Simulation summary

Within r2SCAN+rVV10 with HSE06 band edges, Ga on Ge's site in GeSe2 (space group Fdd2) (site 8a at 0 0 0, in the growth that favours it most) (remark: further charges may be stable) is found to have a defect formation enthalpy with the Fermi energy at midgap of 0.35 eV.

Within r2SCAN with HSE06 band edges, Ta on Ti's site in Ba4Ti3O10 (space group Fmm2) (site 4a at 0 0 0.49, in the growth that favours it most) (remark: further charges may be stable) is found to have a defect formation enthalpy with the Fermi energy at midgap of -1.49 eV.